Computed values

Task: estimate the r²SCAN result for a neutral Ce vacancy in CeRu2Ge2 (I4/mmm) (25-atom cell, from the pure elements) (remark: doubtful: it includes the strain energy of another functional's geometry).
Answer: defect formation energy 4.94 eV